Crystal, Symmetry, Method, Remark, Result
orthorhombic Zr₂NiC, Cmcm, r2SCAN, -, E_above_hull 37 meV per atom; cohesive energy per atom 6.62 eV atom⁻¹; DOS(E_F) 0.44 per eV per atom; unrenormalised electronic heat capacity coefficient 4.20 mJ/(mol K²); density ρ 7.03 g/cm³
"amorphous tungsten-iridium-gold (50 at.% W, 40 at.% Ir and 10 at.% Au)", -, r2SCAN, a learned potential made the glass; some cells are partly ordered, vibrational entropy at 300 K 4.77 k_B per atom; zero point energy E_ZP 24.1 meV per atom
"amorphous Fe–Ti–Si–B (60 at.% Fe, 19 at.% Ti, 7 at.% Si and 14 at.% B)", -, r2SCAN, a learned potential made the glass, vibrational entropy at 300 K 3.13 k_B per atom; zero point energy E_ZP 46.5 meV per atom
rhombohedral Ca₂Pd₁₅Ag₂, R-3m, r2SCAN, -, E_above_hull 23 meV per atom; cohesive energy per atom 3.99 eV atom⁻¹; DOS(E_F) 1.00 per eV per atom; unrenormalised electronic heat capacity coefficient 44.8 mJ/(mol K²); density ρ 9.69 g/cm³
Ca2EuCu2O4Cl2, I4/mmm, r2SCAN, -, E_above_hull 28 meV per atom; cohesive energy per atom 4.80 eV atom⁻¹; DOS(E_F) 0.59 per eV per atom; unrenormalised electronic heat capacity coefficient 15.2 mJ/(mol K²); density ρ 5.06 g/cm³
monoclinic Y₂ScAlO₆, P2₁/c, r2SCAN, -, constant-volume heat capacity at 50 K 18 J/(mol K); constant-volume heat capacity at 100 K 64 J/(mol K); constant-volume heat capacity at 200 K 144 J/(mol K); constant-volume heat capacity at 298 K 188 J/(mol K); constant-volume heat capacity at 600 K 231 J/(mol K); constant-volume heat capacity at 1000 K 242 J/(mol K)
monoclinic La₃Cd₂As₆, C2/m, r2SCAN, -, E_above_hull 15 meV per atom; cohesive energy per atom 3.90 eV atom⁻¹; DOS(E_F) 0.10 per eV per atom; unrenormalised electronic heat capacity coefficient 2.6 mJ/(mol K²); density ρ 6.63 g/cm³
tetragonal TiCr₂Co₉, P4/mmm, PBEsol+DMFT, -, Sommerfeld coefficient 35.69 mJ/(mol K²)